DFT results

MACE-MPA-0 (machine-learned potential) run on Sc4Ga3Ge (Pmm2) finished: cell volume = 158.8 Å³, number of formula units Z = 1, volume per atom = 19.85 Å³
PBEsol run on AlGd2Rh3 (R-3m, rhombohedral) finished: cell volume (hexagonal axes) = 314.9 Å³, number of formula units Z = 3
PBE+U run on BaCuMnF7 (C2/c) finished: cell volume = 576.4 Å³, number of formula units Z = 4, volume per atom = 14.41 Å³
r2SCAN run on Cr3GaO8Zn2 (R-3m, rhombohedral) finished: cell volume (hexagonal axes, Z = 3) = 432.6 Å³
r2SCAN+U run on O6TaTi2 (C2/m, monoclinic) finished: cell volume = 192.6 Å³, number of formula units Z = 2
PBEsol+D3(BJ) run on anti-Ruddlesden–Popper Bi2Ca4O finished: cell volume (Z = 2) = 346.0 Å³
SevenNet-0 (machine-learned potential) run on Y4Hf3Zr3O18 (Cm) finished: cell volume = 811.2 Å³, number of formula units Z = 2
r2SCAN run on CrFeGaO4 (P4122, tetragonal) finished: cell volume = 293.2 Å³, number of atoms in the cell = 28, volume per atom = 10.47 Å³